Computed values

Q: What does PBEsol+DMFT give for Co3Ni in I4/mmm, tetragonal?
A: The Sommerfeld constant is 66.64 mJ/(mol K²).

Q: What does r2SCAN give for SrY2Ag in P4mm, tetragonal?
A: The convex hull distance ΔE_hull is 85 meV per atom, the cohesive energy per atom is 3.31 eV per atom, the electronic DOS g(E_F) is 0.49 per eV per atom, the unrenormalised electronic heat capacity coefficient is 4.64 mJ/(mol K²) and the ρ is 4.76 g/cc.